r²SCAN gives La4Cu5As8 (Amm2) a mean Bader charge (La) of 1.60 e, a mean Bader charge (Cu) of 0.10 e and a mean Bader charge (As) of -0.86 e.
PBEsol with spin–orbit coupling predicts that NiIr2 (Immm) has an electron phonon coupling lambda of 0.34, a three lowest branches share of lambda of 41 %, a superconducting temperature of 0.00 K, a superconducting temperature anisotropic of 0.00 K, a Sommerfeld coefficient with phonon enhancement of 9.6 mJ/(K² mol of formula units) and a states of both spins at Fermi level of 1.02 per eV per atom.
r2SCAN+rVV10 gives Au2CaGeSe4 (I222) a quadrupole coupling size (Ge) of 2.48 MHz, a highest NQR line (Ge) of 0.397 MHz, a field gradient Vzz (Se) of -28.7 ×10²¹ V/m² and a field gradient's asymmetry (Se) of 0.91.
HSE06 with spin–orbit coupling predicts that negative charge carriers (e⁻) in WSr3O6 (P2_1/c) has a highest power factor over relaxation time (with a coefficient of at least 100 microvolt per K, 300 K) of 7.8 ×10¹⁰ W/(m K² s).
r2SCAN+rVV10 gives LiPb2BiO4 (Pmmn) a volume of 18.8 Å³ per atom.
HSE gives a Re-on-W substitution in amorphous W25O75 (remark: this method missed its lab check; a learned potential made the glass; only 2 of 6 sites gave a value) a standard deviation over sites of the vertical level above valence band (charge 0 to -1) of 0.20 eV.
r2SCAN with spin–orbit coupling gives H2SeO4 (P2_12_12_1) a valence spin splitting of 2 meV and a conduction spin splitting of 0.00 meV.
r2SCAN+rVV10 gives (N2H6)(AsF3)F2 (Ama2) a computed band gap of 5.56 eV.